Calculated properties

Crystal & Symmetry & Theory & Result \\
\hline
Ga2B4AsSb5 & Pmm2 & MACE-MPA-0 (machine-learned potential) & volume of the unit cell 248.0 Å³; number of formula units Z 1 \\
ErPtGa & Pnma & r2SCAN meta-GGA & unit cell volume 227.0 Å³; number of formula units Z 4 \\
monoclinic Au5Li & P2/m & MACE-MPA-0 (machine-learned potential) & cell volume V (6 atoms) 104.2 Å³ \\
orthorhombic Ca2FeN2 & Pnma & r2SCAN meta-GGA & volume of the conventional unit cell (Z = 4) 317.2 Å³ \\